DFT results

Crystal; Symmetry; Case; Theory; Result
thorium protactinium nickel arsenide (ThPaNi₂As₂); P3̄m1; -; r2SCAN meta-GGA; "energy above hull 0.0 meV/atom; cohesive energy 5.60 eV/atom; states at Fermi level 0.73 per eV per atom; unenhanced Sommerfeld coefficient 10.32 mJ/(mol K²); density 10.73 g/cm³; formation energy with spin-orbit coupling -1.057 eV/atom"
Hf-Pd-Cu compound Hf₈Pd₃Cu; P4/mmm; -; r2SCAN meta-GGA; "energy above hull 4 meV/atom; cohesive energy 6.01 eV/atom; states at Fermi level 0.59 per eV per atom; unenhanced Sommerfeld coefficient 16.7 mJ/(mol K²); density 13.11 g/cm³; formation energy with spin-orbit coupling -0.421 eV/atom"
Fe3NiSi4; R3; -; r2SCAN meta-GGA; "energy above hull 0.0 meV/atom; cohesive energy 5.01 eV/atom; states at Fermi level 0.18 per eV per atom; unenhanced Sommerfeld coefficient 3.52 mJ/(mol K²); density 6.50 g/cm³"
bismuth manganese tungsten oxide (BiMnWO₆); Cc; -; r²SCAN+U; "vibrational entropy (50 K) 20.7 J/(mol K); vibrational entropy (100 K) 59.4 J/(mol K); vibrational entropy (200 K) 135.0 J/(mol K); vibrational entropy (298 K) 198.0 J/(mol K); vibrational entropy (600 K) 333.9 J/(mol K); vibrational entropy (1000 K) 442.8 J/(mol K)"
palladium silver telluride (Pd₅Ag₂Te); I4mm; -2.4% uniaxial strain along [001]; PBEsol+DMFT; electronic heat capacity coefficient γ 6.464 mJ/(mol K²)
LaCrSe3; Pnma; -; r2SCAN meta-GGA; "vibrational entropy (50 K) 18.5 J/(mol K); vibrational entropy (100 K) 62.5 J/(mol K); vibrational entropy (200 K) 132.5 J/(mol K); vibrational entropy (298 K) 179.0 J/(mol K); vibrational entropy (600 K) 264.0 J/(mol K); vibrational entropy (1000 K) 327.0 J/(mol K)"
Dy5Ni2In4; Pbam; -; r2SCAN meta-GGA; "energy above hull 2 meV/atom; states at Fermi level 0.63 per eV per atom; unenhanced Sommerfeld coefficient 16.3 mJ/(mol K²); density 9.11 g/cm³"
NiVTe4; C2/m; -; r²SCAN+rVV10; "energy above hull 96 meV/atom; cohesive energy 3.61 eV/atom; states at Fermi level 0.39 per eV per atom; unenhanced Sommerfeld coefficient 5.58 mJ/(mol K²); density 6.86 g/cm³; formation energy with spin-orbit coupling -0.302 eV/atom"
KNi2In9; P6/mmm; -; r2SCAN meta-GGA; "energy above hull 11 meV/atom; cohesive energy 2.84 eV/atom; states at Fermi level 0.30 per eV per atom; unenhanced Sommerfeld coefficient 8.4 mJ/(mol K²); density 6.88 g/cm³"
MgHf2Pd3; P-3m1; -; r2SCAN meta-GGA; "energy above hull 27 meV/atom; cohesive energy 5.13 eV/atom; states at Fermi level 0.59 per eV per atom; unenhanced Sommerfeld coefficient 8.34 mJ/(mol K²); density 11.05 g/cm³; formation energy with spin-orbit coupling -0.676 eV/atom"
Mg3Pt3Al2; P63/mcm; -; r2SCAN meta-GGA; "energy above hull 74 meV/atom; cohesive energy 4.52 eV/atom; states at Fermi level 0.30 per eV per atom; unenhanced Sommerfeld coefficient 5.68 mJ/(mol K²); density 8.96 g/cm³; formation energy with spin-orbit coupling -0.824 eV/atom"
V-Cr-Pt compound VCrPt₂; P4/mmm; -; r2SCAN meta-GGA; "energy above hull 35 meV/atom; cohesive energy 5.42 eV/atom; states at Fermi level 0.70 per eV per atom; unenhanced Sommerfeld coefficient 6.60 mJ/(mol K²); density 14.33 g/cm³; formation energy with spin-orbit coupling -0.535 eV/atom"
titanium silicide (Ti₃Si₂); P6₃/mmc; -; PBEsol, harmonic; "ratio of the lowest phonon gap's upper edge to its lower (1 if there is no gap) by PBEsol 1; zero-point energy by PBEsol 49.6 meV per atom; vibrational entropy at 298 K by PBEsol 111.0 J/(mol K)"
Na₃Sn₂ClF₆; R3̄c; -; r2SCAN meta-GGA; "isochoric heat capacity (50 K) 80 J/(mol K); isochoric heat capacity (100 K) 164 J/(mol K); isochoric heat capacity (200 K) 242 J/(mol K); isochoric heat capacity (298 K) 270 J/(mol K); isochoric heat capacity (600 K) 292 J/(mol K); isochoric heat capacity (1000 K) 296 J/(mol K)"
Mo4Mn2Zn3C3; C2/c; -; r2SCAN meta-GGA; "energy above hull 98 meV/atom; cohesive energy 4.72 eV/atom; states at Fermi level 0.50 per eV per atom; unenhanced Sommerfeld coefficient 14.0 mJ/(mol K²); density 7.91 g/cm³"
Ba4CuZn; P4/mmm; -; r²SCAN+rVV10; "energy above hull 34 meV/atom; cohesive energy 2.50 eV/atom; states at Fermi level 0.99 per eV per atom; unenhanced Sommerfeld coefficient 13.98 mJ/(mol K²); density 4.58 g/cm³"